Crystal, Space group, Case, Theory, Remark, Result
beta-SnSe, Cmcm, "Sn vacancy, in the growth that favours it most", r²SCAN+rVV10 with HSE06 band edges, "By its imaginary polar vibration the perfect crystal would distort at 0 K, and these numbers are for the undistorted form", formation energy with Fermi level at valence band top (charge +1) 2.26 eV
schafarzikite-type zinc antimonite, -, "Ni_Zn center, at the chemical potential limit most favorable to the defect", r²SCAN with HSE06 band edges, -, formation energy with Fermi level at valence band top (charge -1) 4.13 eV; formation energy with Fermi level at valence band top (charge -2) 7.64 eV
In4O9Sc2, P-3c1, "In_i center, at the chemical potential limit most favorable to the defect", r²SCAN with HSE06 band edges, further charges may be stable, formation energy with Fermi level at valence band top (charge +3) -5.44 eV
TiAs2O7, C2/c, "Ti vacancy, in the growth that favours it most", r²SCAN with HSE06 band edges, further charges may be stable, formation energy with Fermi level at valence band top (charge -4) 17.63 eV
Cd2TeSe, I-42d, "Se on Te's site, in the growth that favours it most", r²SCAN+rVV10 with HSE06 band edges, -, formation energy with Fermi level at valence band top (charge 0) 0.02 eV
Br4CuLi2Na, I-42m, "Li_Cu center, in equilibrium with the host's decomposition products", r²SCAN+rVV10 with HSE06 band edges, "Its formation energy is below zero at every Fermi level, so either the crystal takes up this defect in bulk, or a competing phase that would limit it isn't listed", formation energy with Fermi level at valence band top (charge 0) -0.12 eV
BBaBiS4, C2/m, "N_S center, Wyckoff position 8j (0.14, 0.25, 0.57), chemical potential limit giving the lowest defect formation energy", r²SCAN with HSE06 band edges, further charges may be stable, formation energy with Fermi level at valence band top (charge +1) 2.40 eV; formation energy with Fermi level at valence band top (charge 0) 3.27 eV; formation energy with Fermi level at valence band top (charge -1) 4.07 eV
Zn4SeS3, P-43m, "N on Se's site, in the growth that favours it most", r²SCAN with HSE06 band edges, further charges may be stable, formation energy with Fermi level at valence band top (charge +2) 3.06 eV; formation energy with Fermi level at valence band top (charge +1) 2.96 eV; formation energy with Fermi level at valence band top (charge -1) 3.01 eV
Ba2S4Ti, P2_1/m, "Cl_S center, 2e site at (0.63, 0.25, 0.95), most favorable growth conditions for the defect", r²SCAN+rVV10 with HSE06 band edges, further charges may be stable, formation energy with Fermi level at valence band top (charge +1) -0.97 eV; formation energy with Fermi level at valence band top (charge 0) 1.52 eV; formation energy with Fermi level at valence band top (charge -1) 5.47 eV
Li8N2Te, I4_1md, "S_N center, at the chemical potential limit most favorable to the defect", r²SCAN with HSE06 band edges, further charges may be stable, formation energy with Fermi level at valence band top (charge +1) -0.99 eV; formation energy with Fermi level at valence band top (charge 0) 2.37 eV
potassium bismuth sulfide (KBiS2), R-3m, "Sn_Bi center, at the chemical potential limit most favorable to the defect", r²SCAN+rVV10 with HSE06 band edges, -, formation energy with Fermi level at valence band top (charge +1) -1.21 eV; formation energy with Fermi level at valence band top (charge -1) 1.98 eV
CaO6TeTi, P312, "H_i center, at the chemical potential limit most favorable to the defect", r²SCAN with HSE06 band edges, -, formation energy with Fermi level at valence band top (charge +1) -2.47 eV; formation energy with Fermi level at valence band top (charge -1) 4.86 eV
Cl6Cs2LiSc, R-3m, "Mg_Li center, at the chemical potential limit most favorable to the defect", r²SCAN+rVV10 with HSE06 band edges, further charges may be stable, formation energy with Fermi level at valence band top (charge +1) -4.28 eV; formation energy with Fermi level at valence band top (charge 0) -0.10 eV
BaMgBiF, P4/nmm, "Ba vacancy, in the growth that favours it most", r²SCAN+rVV10 with HSE06 band edges, further charges may be stable, formation energy with Fermi level at valence band top (charge 0) 3.49 eV; formation energy with Fermi level at valence band top (charge -1) 3.54 eV; formation energy with Fermi level at valence band top (charge -2) 3.73 eV
F6InY, Fm-3m, "Mg_Y center, at the chemical potential limit most favorable to the defect", r²SCAN with HSE06 band edges, further charges may be stable, formation energy with Fermi level at valence band top (charge +1) 1.45 eV; formation energy with Fermi level at valence band top (charge 0) 0.97 eV; formation energy with Fermi level at valence band top (charge -1) 4.21 eV
lanthanum orthoantimonate (LaSbO4), P2_1/c, "F_O center, 4e site at (0.09, 0.12, 0.33), most favorable growth conditions for the defect", r²SCAN with HSE06 band edges, -, formation energy with Fermi level at valence band top (charge +1) -2.28 eV; formation energy with Fermi level at valence band top (charge 0) 1.71 eV; formation energy with Fermi level at valence band top (charge -1) 4.89 eV